Simulation summary

Ni₃RhCu₂ (C2/c) was studied in DFT-r2SCAN, where its computed band gap equals 0.0 eV.
Within DFT-HSE06, Zr₄VIrGa₂ (I4/mmm) is found to have a computed band gap of 0.0 eV.